Simulation summary

BiAu2Na4P (space group No. 38) | r2SCAN shifted to the HSE06 gap | refractive index at 589 nm (along a): 2.59 | refractive index at 589 nm (along b): 3.25 | refractive index at 589 nm (along c): 4.84
In2Sr3O5Te (space group No. 123) | DFT-HSE06 | computed band gap: 0.95 eV
HfTi7S8 (space group P-6m2) | rev-vdW-DF2 | computed band gap: 0.00 eV
CaYInCl6 (space group P-31c) | r2SCAN+rVV10 | mean electron effective mass: 1.60 m_e